Calculated properties

When platinum diiodide in Pnma is calculated with r2SCAN+D4, the cell volume (12 atoms) is 430.3 Å³ and the volume per atom is 35.86 Å³.
When Co4Ge4Ta3 in Immm is calculated with r²SCAN, the unit-cell volume (Z = 2) is 300.2 Å³.
When CsPPt in P-6m2 is calculated with r²SCAN, the unit-cell volume (3 atoms) is 82.23 Å³.
When nickel niobate in C2/m is calculated with GGA-PBEsol, the unit cell volume is 213.0 Å³ and the number of formula units Z is 2.
We ran GGA-PBEsol on Fe5Co3PtNi in P4mm and found that its unit cell volume (10 atoms) is 114.5 Å³ and its volume per atom is 11.45 Å³.
When InAlPSb in P-4m2 is calculated with GGA-PBEsol, the conventional cell volume is 216.2 Å³ and the number of formula units Z is 2.
We ran TPSS on AsMg2P7 in P1 and found that its unit cell volume (10 atoms) is 202.3 Å³.
We ran rVV10 on MoSe8Ti2Zr in C2/m and found that its cell volume (Z = 2) is 553.9 Å³ and its volume per atom is 23.08 Å³.
When In4Ni3Pd in P-6m2 is calculated with r2SCAN+rVV10, the cell volume V is 423.1 Å³ and the number of formula units Z is 3.
When GaN5Sc4 in C2/m is calculated with PET-OMAD-S (machine-learned potential), the unit cell volume is 216.3 Å³ and the number of formula units Z is 2.
When Ga4In2Se3Te3 in Cm is calculated with rev-vdW-DF2, the cell volume (24 atoms) is 703.1 Å³.
We ran vdW-DF3-opt1 on Ru2Cu2Zn3Cd in Fmmm and found that its unit-cell volume (32 atoms) is 435.6 Å³ and its volume per atom is 13.61 Å³.
When Nb3Ti in P4/mmm is calculated with LDA, the conventional cell volume is 67.04 Å³ and the number of formula units Z is 1.
When Cl6MoNa2 in R-3 is calculated with r2SCAN+U+rVV10, the unit-cell volume (hexagonal axes) is 658.0 Å³, the number of atoms in the cell is 27 and the volume per atom is 24.37 Å³.
We ran vdW-DF2 on tantalum arsenide in I41md and found that its volume of the unit cell is 152.4 Å³ and its number of formula units Z is 4.
We ran r²SCAN on CsCl-type zirconium cobalt (remark: not the ground state) and found that its conventional cell volume is 33.06 Å³, its number of formula units Z is 1 and its volume per atom is 16.53 Å³.